Simulation summary

NaSrPd<sub>4</sub> (F-43m, no. 216) was studied in DFT-r2SCAN, where its imaginary part of the interband dielectric function at 0.5 eV equals 18, its imaginary part of the interband dielectric function at 0.75 eV equals 25, its imaginary part of the interband dielectric function at 1 eV equals 34, its imaginary part of the interband dielectric function at 1.25 eV equals 31, its imaginary part of the interband dielectric function at 1.5 eV equals 35 and its imaginary part of the interband dielectric function at 2 eV equals 16. Within DFT-r2SCAN, Ba<sub>5</sub>AgAu<sub>4</sub> (P4/mmm, no. 123) is found to have an imaginary part of the interband dielectric function at 3 eV of 3.5 and an imaginary part of the interband dielectric function at 5 eV of 5.3. Sc<sub>3</sub>Ru<sub>2</sub>PdSn<sub>3</sub> (P-62m, no. 189) was studied in DFT-r2SCAN, where its imaginary part of the interband dielectric function at 0.5 eV equals 44, its imaginary part of the interband dielectric function at 0.75 eV equals 13, its imaginary part of the interband dielectric function at 1 eV equals 17, its imaginary part of the interband dielectric function at 1.25 eV equals 27, its imaginary part of the interband dielectric function at 1.5 eV equals 21 and its imaginary part of the interband dielectric function at 2 eV equals 17. ordered SrAg<sub>2</sub>In<sub>1.5</sub>Al<sub>0.5</sub> (P-4m2, no. 115) was studied in DFT-r2SCAN, where its imaginary part of the interband dielectric function at 0.5 eV equals 60, its imaginary part of the interband dielectric function at 0.75 eV equals 38, its imaginary part of the interband dielectric function at 1 eV equals 24, its imaginary part of the interband dielectric function at 1.25 eV equals 18, its imaginary part of the interband dielectric function at 1.5 eV equals 21 and its imaginary part of the interband dielectric function at 2 eV equals 9.1. Within DFT-r2SCAN, Ag7ZnGa2Sn2 (Cmmm) is found to have an imaginary part of the interband dielectric function at 0.5 eV of 73, an imaginary part of the interband dielectric function at 0.75 eV of 61, an imaginary part of the interband dielectric function at 1 eV of 35, an imaginary part of the interband dielectric function at 1.25 eV of 35, an imaginary part of the interband dielectric function at 1.5 eV of 22 and an imaginary part of the interband dielectric function at 2 eV of 16. Within DFT-r2SCAN, Nb<sub>4</sub>GaSb<sub>2</sub> (I4/mcm, no. 140) is found to have an imaginary part of the interband dielectric function at 3 eV of 16 and an imaginary part of the interband dielectric function at 5 eV of 12. Within DFT-r2SCAN, Ti<sub>2</sub>Pd<sub>9</sub>Au (P4/mmm, no. 123) is found to have an imaginary part of the interband dielectric function at 0.5 eV of 39, an imaginary part of the interband dielectric function at 0.75 eV of 29, an imaginary part of the interband dielectric function at 1 eV of 31, an imaginary part of the interband dielectric function at 1.25 eV of 36, an imaginary part of the interband dielectric function at 1.5 eV of 51 and an imaginary part of the interband dielectric function at 2 eV of 37. Within DFT-r2SCAN, Y<sub>2</sub>GaAlC (P4/mmm, no. 123) is found to have an imaginary part of the interband dielectric function at 0.5 eV of 9.6, an imaginary part of the interband dielectric function at 0.75 eV of 21, an imaginary part of the interband dielectric function at 1 eV of 25, an imaginary part of the interband dielectric function at 1.25 eV of 32, an imaginary part of the interband dielectric function at 1.5 eV of 32 and an imaginary part of the interband dielectric function at 2 eV of 25. EuMgPd (Pnma) was studied in DFT-r2SCAN, where its imaginary part of the interband dielectric function at 0.5 eV equals 63, its imaginary part of the interband dielectric function at 0.75 eV equals 54, its imaginary part of the interband dielectric function at 1 eV equals 35, its imaginary part of the interband dielectric function at 1.25 eV equals 27, its imaginary part of the interband dielectric function at 1.5 eV equals 22 and its imaginary part of the interband dielectric function at 2 eV equals 14. TaPd6Pt (I4/mmm) was studied in DFT-r2SCAN, where its imaginary part of the interband dielectric function at 0.5 eV equals 52, its imaginary part of the interband dielectric function at 0.75 eV equals 53, its imaginary part of the interband dielectric function at 1 eV equals 55, its imaginary part of the interband dielectric function at 1.25 eV equals 55, its imaginary part of the interband dielectric function at 1.5 eV equals 44 and its imaginary part of the interband dielectric function at 2 eV equals 30. La<sub>2</sub>PS (R-3m, no. 166) was studied in r²SCAN+rVV10, where its imaginary part of the interband dielectric function at 3 eV equals 5.4 and its imaginary part of the interband dielectric function at 5 eV equals 7.1. Ba2IrAu3Sn4 (P-4m2) was studied in DFT-r2SCAN, where its imaginary part of the interband dielectric function at 3 eV equals 9.2 and its imaginary part of the interband dielectric function at 5 eV equals 6.8. ordered YSe<sub>0.75</sub>S<sub>0.25</sub> (Cmmm, no. 65) was studied in DFT-r2SCAN, where its imaginary part of the interband dielectric function at 3 eV equals 1.9 and its imaginary part of the interband dielectric function at 5 eV equals 6.0. La<sub>3</sub>ScTe<sub>4</sub> (Cmmm, no. 65) was studied in r²SCAN+rVV10, where its imaginary part of the interband dielectric function at 3 eV equals 2.7 and its imaginary part of the interband dielectric function at 5 eV equals 8.4. Within DFT-r2SCAN, YPt<sub>2</sub>In (P6<sub>3</sub>/mmc, no. 194) is found to have an imaginary part of the interband dielectric function at 0.5 eV of 91, an imaginary part of the interband dielectric function at 0.75 eV of 47, an imaginary part of the interband dielectric function at 1 eV of 27, an imaginary part of the interband dielectric function at 1.25 eV of 21, an imaginary part of the interband dielectric function at 1.5 eV of 17 and an imaginary part of the interband dielectric function at 2 eV of 13. Within DFT-r2SCAN, LaScPd (P4/nmm, no. 129) is found to have an imaginary part of the interband dielectric function at 0.5 eV of 43, an imaginary part of the interband dielectric function at 0.75 eV of 21, an imaginary part of the interband dielectric function at 1 eV of 22, an imaginary part of the interband dielectric function at 1.25 eV of 24, an imaginary part of the interband dielectric function at 1.5 eV of 20 and an imaginary part of the interband dielectric function at 2 eV of 20.